Calculated properties

PBEsol gives Ti₂CrN₃ (space group P3̄m1) a cell volume of 53.87 Å³, a number of atoms in the cell of 6 and a volume per atom of 8.979 Å³. CHGNet 0.3.0 (machine-learned potential) gives Sr₂NiWO₆ (space group I4/m) a cell volume V of 256.0 Å³ and a number of formula units Z of 2. AM05 predicts that titanite-type CaSi2O5 (space group C2/c) has a unit cell volume of 323.9 Å³ and a number of atoms in the cell of 32. r²SCAN predicts that CaCu₂P₂ (space group I4/mmm) has a volume of the conventional unit cell (10 atoms) of 155.4 Å³. OFR2 predicts that CuPd₂In (space group Fm3̄m) has a conventional cell volume of 240.6 Å³, a number of atoms in the cell of 16 and a volume per atom of 15.04 Å³. r²SCAN predicts that Mg3Ru (space group I4/mmm) has a volume of the unit cell (Z = 4) of 275.1 Å³ and a volume per atom of 17.20 Å³. r²SCAN+rVV10 predicts that CuInXeBr₄ (space group R3̄m) has a volume of the unit cell (hexagonal axes, 42 atoms) of 1599 Å³ and a volume per atom of 38.06 Å³. r²SCAN gives Sr₃Zn₂Al₄ (space group P6̄m2) a unit-cell volume of 474.8 Å³ and a number of atoms in the cell of 18.